{"formula": "Fr4AgBr3", "sg": "Cmmm", "xc": "DFT-HSE06", "volume of the unit cell [Å³]": 873.2, "number of atoms in the cell": 16}
{"formula": "In2Al3PAs4", "sg": "Imm2", "xc": "DFT-r2SCAN", "unit cell volume [Å³]": 488.2, "number of formula units Z": 2, "volume per atom [Å³]": 24.41}
{"formula": "NaLi2CrO4", "sg": "I-42m", "xc": "DFT-PBEsol", "conventional cell volume [Å³]": 177.6, "number of atoms in the cell": 16, "volume per atom [Å³]": 11.10}
{"formula": "1T-SnSe2", "sg": "P-3m1", "xc": "rVV10", "remark": "doubtful: it relaxed to a cell whose proportions differ from the given one's by over 8%", "unit cell volume [Å³]": 81.06, "number of formula units Z": 1}